At the DFT (r2SCAN) level, K2NaVOF5 in I4mm shows a total magnetic moment of 1.0 μB/formula unit. At the hybrid DFT (HSE06) level, MgCd3S4 in Pmn21 shows a total spin moment per formula unit of 0.00 μB. According to r²SCAN+rVV10, rubidium perchlorate (RbClO4) in P-3m1 has a magnetic moment per formula unit of 0.00 μB. At the r²SCAN+rVV10 level, CsAgTe in P213 shows a total magnetic moment per formula unit of 0.00 μB. According to r²SCAN+rVV10, calcite-type scandium orthoborate in R-3c has a magnetic moment per formula unit of 0.00 μB. At the r²SCAN+rVV10 level, MnP-type FeAs in Pnma shows a magnetic moment of 0.00 μB per formula unit. At the DFT (r2SCAN) level, La6TcO12 in R-3 (remark: the magnetic order is undecided) shows a magnetic moment per formula unit of 1.00 μB. According to hybrid DFT (HSE06), M'-type dysprosium orthotantalate (remark: not the ground state) has a total spin moment of 5.00 μB per formula unit. At the DFT (PBE) level, TiNbVN3 in C2 (remark: another spin order may be lower) shows a net moment of 0.61 μB/formula unit. At the r²SCAN+rVV10 level, CdZnSe2 in P-4m2 shows a magnetic moment per formula unit of 0.00 μB. At the DFT (r2SCAN) level, Co2RhSn3 in Cmmm shows a net magnetic moment of 0.00 μB per formula unit. At the DFT (PBE) level, MnCoNi2 in F-43m (remark: another spin order may be lower) shows a total magnetic moment per formula unit of 5.85 μB.